orthorhombic Cu8Se6Si, small hole polaron | r²SCAN (remark: By its imaginary polar vibration the perfect crystal would distort at 0 K, and these numbers are for the undistorted form; no self-trapped carrier was found) | self-trapping energy: 0.00 eV
CdSSe4Zn4 in Imm2, self-trapped electron polaron | r²SCAN (remark: no self-trapped carrier was found) | self-trapping energy: 0.00 eV